Calculated properties

[r2SCAN+rVV10] La7C54 in P-31m: unit cell volume = 682.6 Å³, number of formula units Z = 1
[r2SCAN] B₄CaCr in Cmmm: unit cell volume (24 atoms) = 239.8 Å³
[Stillinger-Weber (force field)] CdHgSeTe in I4̄m2: unit cell volume = 984.9 Å³, number of formula units Z = 8
[r2SCAN] F₈Na₂RbZr in P2/m: unit cell volume = 198.6 Å³, number of formula units Z = 1, volume per atom = 16.55 Å³
[PET-MAD-S 1.6+D3(BJ) (machine-learned potential)] InSSbTe₂ in Pm: unit-cell volume (10 atoms) = 285.9 Å³
[revPBE+D3] orthorhombic calcium dichloride in Pnnm: unit cell volume (Z = 2) = 163.6 Å³, volume per atom = 27.27 Å³
[EAM (force field)] WNi7 in I4/mmm: conventional cell volume = 180.7 Å³, number of atoms in the cell = 16
[HSE06] CdHg3Se3Te in R3m: unit cell volume (hexagonal axes, 24 atoms) = 739.9 Å³
[r2SCANh] Ag₃₁CuO₃₂S₈Te₈ in P1: unit cell volume (80 atoms) = 1331 Å³, volume per atom = 16.64 Å³
[r2SCAN] O₆Si₂Sn in C2: unit cell volume (18 atoms) = 252.8 Å³
[PBEsol] Zn3CdO4 in P-43m: volume of the unit cell = 102.8 Å³, number of formula units Z = 1
[PBEsol] Si₄TaTi₂Zr in Pmmm: unit cell volume = 122.6 Å³, number of formula units Z = 1, volume per atom = 15.33 Å³
[r2SCAN] Al₃Be₃Ir₅Os₃Sn₅Ta₈ in R3m: unit-cell volume (hexagonal axes) = 1398 Å³, number of atoms in the cell = 81, volume per atom = 17.26 Å³
[PBE] AsLiSr in P6₃/mmc: unit cell volume = 143.9 Å³, number of formula units Z = 2, volume per atom = 23.98 Å³
[r2SCAN] CoFeIrRh in Pmmm: volume of the unit cell (4 atoms) = 52.04 Å³
[r2SCAN+rVV10] metamunirite (sodium trioxovanadate(V)): unit cell volume = 265.4 Å³, number of atoms in the cell = 20